| Formula | Symmetry | Case | Method | Remark | Result |
|---|---|---|---|---|---|
| cubic AlCuNi<sub>2</sub> | Fm-3m, No. 225 | - | DFT-r2SCAN | - | magnetisation 0.080 T; spin polarisation at Fermi level -12 % |
| monoclinic W<sub>2</sub>InCuO<sub>8</sub> | C2/c, No. 15 | oxygen vacancy (V<sub>O</sub>), site 8f at 0.13 0.32 0.1, in the growth that favours it most | r²SCAN with HSE06 band edges | further charges may be stable | formation energy with Fermi level in mid gap 2.96 eV |
| tetragonal In<sub>2</sub>Pt<sub>2</sub>CdAl | P-4m2, No. 115 | - | DFT-r2SCAN | - | lowest optical phonon at the zone centre (negative if imaginary) 70.85 cm⁻¹ |
| CaRbCsCl<sub>4</sub> | - | (100) thin film, about 8 Å thick, with Cd for the outermost Ca | DFT-HSE06 | - | calculated smallest direct gap 4.775 eV |
| orthorhombic RhIrLa | Imma, No. 74 | - | DFT-r2SCAN | - | lowest optical phonon at the zone centre (negative if imaginary) 50.30 cm⁻¹ |
| cubic Zn<sub>3</sub>BeSe<sub>4</sub> | P-43m, No. 215 | +3% uniaxial strain along [001], other dimensions held | DFT (LDA) | - | mean electron mass 0.11 electron masses |
| cubic Ru<sub>4</sub>SrP<sub>12</sub> | Im-3, No. 204 | - | DFT-HSE06 | - | calculated band gap 0.00 eV |
| tetragonal In<sub>3</sub>TlY<sub>4</sub> | P4/mmm, No. 123 | - | DFT-r2SCAN | - | width of hyperbolic range 0.00 eV; mean interband ε2 from 800 to 2500 nm 33 |
| tetragonal ordered ZnSn<sub>0.5</sub>Ge<sub>0.5</sub>P<sub>2</sub> | I-4, No. 82 | copper-for-zinc substitution (Cu<sub>Zn</sub>) (site 2 of 2), 10% Cu | DFT-r2SCAN | - | lattice constant a 5.537 Å; lattice constant c 11.00 Å; mean distance from the doped site to its 4 nearest neighbours 2.293 Å; change in volume per atom -0.757 % |
| trigonal PtNiF<sub>6</sub> | P-31c, No. 163 | - | r²SCAN+U | - | mean electron mass 3.50 electron masses |
| KZnF<sub>3</sub>(110) [Pm-3m] on a Ba<sub>3</sub>MgNb<sub>2</sub>O<sub>9</sub>(10-12) [P-3m1] substrate, lattice match 3 | - | - | r²SCAN+rVV10 | - | work of separation 2.22 J/m²; shortest distance across 1.95 Å; interface dipole 0.469 eV |
| orthorhombic Pd<sub>2</sub>Sr<sub>2</sub>Ge(010) surface | Fdd2, No. 43 | terminated by a half layer of Ge, with Sr beneath | DFT-r2SCAN | - | work function 2.69 eV |